Calculated properties

C8H4N2S2 (P21/c, #14) was studied in HSE06+D3, where its calculated minimum direct band gap equals 3.872 eV and its hole effective mass (harmonic mean over directions) equals 3.010 m_0. Ni6TaHf (P-6m2, #187) was studied in r²SCAN, where its average Hf Bader charge equals 1.65 e, its average Ta Bader charge equals 1.36 e and its average Ni Bader charge equals -0.50 e. Ru2CaGeP (Fmm2, #42) was studied in r²SCAN, where its calculated VBM–CBM gap equals 0.00 eV. BeSrBaAs2 (Cmc21, #36) was studied in GGA-PBEsol, where its lowest Γ-point phonon frequency excluding acoustic modes (imaginary reported as negative) equals 48.30 cm-1. Within r2SCAN with spin–orbit coupling, CoLiC4O4 (P-43m, #215) is found to have a spin-splitting energy ΔE (VB) of 0.00 meV and a spin splitting ΔCB of 4 meV. Within r²SCAN, TaBiO4 (P-1, #2) is found to have a G-modulus of 60 GPa and a Young modulus of 151 GPa. Hole carriers in GeSe (R-3m, #166) was studied in r2SCAN with spin–orbit coupling (remark: The undoped crystal's own electrons and holes change the coefficient by 10 μV/K or more up to 10¹⁹ per cm³ at 300 K, up to 10²⁰ at 600 K and up to 10²⁰ at 900 K, and the second set's often at heavier doping and lower temperature too. Those values, of which some even have their sign reversed, hang on the gap, and on giving electrons and holes the same relaxation time. r2SCAN usually makes a gap too narrow. HSE06 gives these bands a gap of 0.19 eV), where its Seebeck coefficient α for a doping density of 1e+18/cm³ at 600 K equals -87 uV/K, its Seebeck coefficient α for a doping density of 1e+19/cm³ at 600 K equals -62 uV/K and its Seebeck coefficient α for a doping density of 1e+20/cm³ at 600 K equals 93 uV/K. Electrons in Tl2Se3 (C2/c) was studied in r2SCAN with spin–orbit coupling (remark: The undoped crystal's own electrons and holes change the coefficient by 10 μV/K or more up to 10¹⁸ per cm³ at 900 K, and the second set's often at heavier doping and lower temperature too. Those values hang on the gap, and on giving electrons and holes the same relaxation time. r2SCAN usually makes a gap too narrow. HSE06 gives these bands a gap of 0.97 eV), where its Seebeck coefficient α for a doping density of 1e+18/cm³ at 300 K equals -385 uV/K, its Seebeck coefficient α for a doping density of 1e+19/cm³ at 300 K equals -204 uV/K, its Seebeck coefficient α for a doping density of 1e+20/cm³ at 300 K equals -95 uV/K and its Seebeck coefficient α for a doping density of 1e+21/cm³ at 300 K equals -42 uV/K.